Computed values

SG4 gives ordered In0.25Ga0.75P (P-43m, cubic) (lattice parameters set to InGa3As4 values) a lowest optical phonon at the zone centre (negative if imaginary) of 83.81 cm⁻¹.
r2SCAN gives HfTi3C2As2 (P3m1, trigonal) an energy of formation of -1.01 eV per atom.
r2SCAN with HSE06 band edges gives vanadium at the Sc position in double perovskite Sr2ScTaO6 (P21/c, monoclinic) (at the chemical potential limit most favorable to the defect) a formation energy with Fermi level at valence band top (charge +2) of -5.04 eV, a formation energy with Fermi level at valence band top (charge +1) of -2.73 eV, a formation energy with Fermi level at valence band top (charge 0) of 0.17 eV and a formation energy with Fermi level at valence band top (charge -1) of 3.98 eV.
r2SCAN+rVV10 gives B6H10 (Cmc21, orthorhombic) an elastic constant (C11) of 13.7 GPa, an elastic constant (C12) of 4.5 GPa, an elastic constant (C13) of 4.5 GPa, an elastic constant (C22) of 14.3 GPa, an elastic constant (C23) of 6.2 GPa and an elastic constant (C33) of 14.0 GPa.
HSE06 predicts that Cu at the Fe position in iron selenide Fe3Se4 (R-3, rhombohedral) (1 out of 12) has a net spin moment of the cell of 27 μB and a largest spin moment on one atom of 2.968 μB.
r2SCAN gives Y2Au15In2 intermetallic (R-3m, rhombohedral) a nearest neighbours (Au–Au) of 2.70 Å, a nearest neighbours (Au–In) of 2.87 Å and a nearest neighbours (Y–Au) of 3.10 Å.
r2SCAN gives SrLa2O4 (Fd-3m) an energy above hull of 72 meV/atom, a cohesive energy of 6.41 eV/atom and a density of 5.19 g/cm³.
r2SCAN+rVV10 predicts that P63/mmc Ti(10-10) on R3c LiTaO3(11-20) has a shortest distance across of 1.97 Å and an interface dipole of 0.51 eV.
r2SCAN gives CaNi6Si4 (P-6m2) a computed band gap of 0.00 eV.
r2SCAN gives the (010) facet of CuNbO3F (P-1, triclinic) (top layer O, then Cu, from the bulk band edges) a surface electron affinity of 5.60 eV.
r2SCAN gives KLiSi2O5 (P21) (at 600 K) a lattice thermal conductivity (a) of 0.99 W/(m K), a lattice thermal conductivity (b) of 2.2 W/(m K) and a lattice thermal conductivity (c) of 2.0 W/(m K).
BEEF-vdW gives MnPtCu2 (P4/mmm) (at 2.5 GPa) a density of states within about 0.2 eV of the Fermi level of 0.322 states/eV per atom, a mean Fermi velocity of 5.716 10⁵ m/s, a spin polarisation near the Fermi level of -35.12 % and a largest spin moment on one atom of 3.940 μB.